{"compound": "NdIr4B4", "space_group": "P42/n", "method": "r²SCAN", "ΔHf [eV per atom]": -0.63}
{"compound": "orthorhombic Pt4MgYSi2", "space_group": "Amm2", "method": "r²SCAN", "shear modulus μ [GPa]": 57.3, "elastic modulus [GPa]": 154, "ν": 0.34, "theoretical density [g cm⁻³]": 11.9, "modulus of hydrostatic compression [GPa]": 157, "universal elastic anisotropy index": 1.2}
{"compound": "monoclinic InSe", "space_group": "C2/m", "method": "HSE06+D3(BJ)", "calculated Eg [eV]": 1.11, "experiment": "InSe (γ (InSe-I)): band gap = 1.27 eV (298 K)"}
{"compound": "trigonal In3Pt2", "space_group": "P-3m1", "system": "Sn incorporated on the In sublattice (11-fold site), 1 in 18", "method": "r²SCAN", "substitution energy E_sub [eV]": 0.43}
{"compound": "orthorhombic ZnCd2Se3", "space_group": "Imm2", "system": "(010)-oriented surface, 6.3 Å film", "method": "r2SCAN+D3(BJ)-ATM", "VBM depth below vacuum [eV]": 5.65}
{"compound": "monoclinic GaAg3Ca2", "space_group": "Cm", "method": "r²SCAN", "elastic modulus c46 [GPa]": 4.5}
{"compound": "monoclinic Be2CuNa2O4", "space_group": "C2/m", "method": "r²SCAN", "splitting between the top valence band and the next same-spin band [eV]": 0.09}
{"compound": "PtSn2S5Se", "system": "two-dimensional structure", "method": "EV93", "remark": "doubtful", "electron affinity [eV]": 4.21}
{"compound": "V2O5", "space_group": "Fdd2", "method": "r²SCAN", "3d-projected electron count per V site in the occupied bands": 2.9, "band center ε_3d − E_VBM of occupied V states [eV]": -2.62, "2p-projected electron count per O site in the occupied bands": 4.7, "band center ε_2p − E_VBM of occupied O states [eV]": -1.69}
{"compound": "Ca2RuIrSi2", "space_group": "P-4m2", "method": "r²SCAN", "EFG Vzz (Si) [×10²¹ V/m²]": -0.43}
{"compound": "monoclinic GaZnBa", "space_group": "C2/m", "method": "r²SCAN", "EFG Vzz (Ba) [×10²¹ V/m²]": 6.36, "Ba quadrupolar asymmetry parameter ηQ": 0.20, "absolute value of the nuclear quadrupole coupling constant of barium [MHz]": 36.3, "maximum barium nuclear quadrupole resonance (NQR) frequency [MHz]": 18.3, "EFG Vzz (Zn) [×10²¹ V/m²]": 4.84, "Zn quadrupolar asymmetry parameter ηQ": 0.47}
{"compound": "wolframite-type GaTaO4", "space_group": "P2/c", "system": "F on O's site, site 4g at 0.23 0.11 0.92, in the growth that favours it most", "method": "r2SCAN with HSE06 band edges", "defect formation energy at mid-gap [eV]": -0.58}